HgGe7V16O48 [P-1] by r2SCAN+U (remark: the magnetic order is undecided) → total spin moment 14.00 μB per formula unit